Q: What does r2SCAN give for W₂CoIr₃ in #166 (remark: not the ground state; doubtful)?
A: The unit cell volume (hexagonal axes, Z = 3) is 261.5 Å³.